First-principles data

We ran HSE06+D3(BJ) on C$_{2}$HgN$_{2}$ [I-42d] (at 0.5 GPa) and found that its calculated smallest direct gap is 6.382 eV.
We ran GLLB-SC on HfTi2GeC4 [P3m1] and found that its calculated smallest direct gap is 1.861 eV.
We ran HSE06 hybrid DFT on CuInAl$_{3}$GaO$_{8}$ [R3m] and found that its calculated smallest direct gap is 1.449 eV.
When MgHg$_{2}$O$_{3}$ [Pmm2] is calculated with r²SCAN0, the calculated smallest direct gap is 1.715 eV.